First-principles data

tetragonal MnIr(101) deposited on rhombohedral MgCN2(01-12); r2SCAN+rVV10 (remark: this method failed a lab check: work of separation); work of separation (WoS) 0.81 J/m²
trigonal SrMg2Sb2(0001) deposited on tetragonal Ba4Sb2O(101); r2SCAN+rVV10; work of separation (WoS) 0.680 J/m²; closest atomic contact across the interface 1.95 Å; interface dipole 1.59 eV
Fm-3m Ag(111) on P42/mbc SeO2(100); r2SCAN+rVV10 (remark: this method failed a lab check: work of separation); work of separation (WoS) 0.360 J/m²
cubic FeCo(110) deposited on L10 NbIr(100); r2SCAN+rVV10; work of separation (WoS) 5.10 J/m²; closest atomic contact across the interface 2.48 Å; contact potential difference Φ(FeCo) − Φ(NbIr) 0.49 eV
fcc Au(111) deposited on rhombohedral NiBr2(0001); r2SCAN+rVV10 (remark: this method failed a lab check: work of separation); work of separation (WoS) 0.409 J/m²
I4122 CdAs2(110) on Pnma Sn2S3(001); r2SCAN+rVV10; work of separation (WoS) 0.32 J/m²; closest atomic contact across the interface 2.66 Å; interface dipole 0.00 eV
cubic Co2MnGa(111) deposited on fcc Pb(111); r2SCAN+rVV10; work of separation (WoS) 2.58 J/m²; closest atomic contact across the interface 2.57 Å; contact potential difference Φ(Co2MnGa) − Φ(Pb) 0.61 eV
cubic LiCl(100) deposited on rhombohedral RhF3(01-12); r2SCAN+rVV10; work of separation (WoS) 1.16 J/m²; closest atomic contact across the interface 1.93 Å; interface dipole -0.971 eV
cubic CoSi2(111) deposited on orthorhombic AuSn4(001); r2SCAN+rVV10; work of separation (WoS) 1.76 J/m²; closest atomic contact across the interface 2.57 Å; contact potential difference Φ(CoSi2) − Φ(AuSn4) 0.84 eV
cubic AuZn(110) deposited on hexagonal AlN(11-20); r2SCAN+rVV10 (remark: this method failed a lab check: work of separation); work of separation (WoS) 2.03 J/m²
hexagonal YGa2(0001) deposited on trigonal HfS2(0001); r2SCAN+rVV10 (remark: this method failed a lab check: work of separation); work of separation (WoS) 2.10 J/m²
P6/mmm NbAu2(10-10) on Pm-3m TaIr3(111); r2SCAN+rVV10; work of separation (WoS) 5.39 J/m²; closest atomic contact across the interface 2.61 Å; contact potential difference Φ(NbAu2) − Φ(TaIr3) -1.34 eV